Calculated properties

Formula; Space group; System; Theory; Remark; Formation energy with Fermi level in mid gap [eV]
La₂MgZnTe₅; Cmc2₁; Al on the Zn site, growth conditions most conducive to defect formation; r²SCAN+rVV10 with HSE06 band edges; further charges may be stable; -0.16
wurtzite ZnSe; P6₃mc; As on the Se site, growth conditions most conducive to defect formation; r²SCAN with HSE06 band edges; further charges may be stable; 0.47
Zn4B6O13; I-43m; Er on Zn's site, in the growth that favours it most; r²SCAN with HSE06 band edges; further charges may be stable; 0.75
SrCaSi; Pnma; B on the Si site, growth conditions most conducive to defect formation; r²SCAN with HSE06 band edges; further charges may be stable; 2.06
gamma-BiB3O6; P21/c; Sn on Bi's site, in the growth that favours it most; r²SCAN with HSE06 band edges; -; 1.08
SrGaAlS₄; P4/nbm; N on the S site, growth conditions most conducive to defect formation; r²SCAN with HSE06 band edges; further charges may be stable; 2.94
TbPO4; I41/amd; C on O's site, in the growth that favours it most; r²SCAN with HSE06 band edges; further charges may be stable; 4.33
TlCuThSe₃; Cmcm; Cu-on-Tl antisite, growth conditions most conducive to defect formation; r²SCAN+rVV10 with HSE06 band edges; -; 0.76